Task: estimate the HSE06+D3 result for LaGaTe2 (space group P21/m).
Answer: average volume per atom 27.7 Å³/atom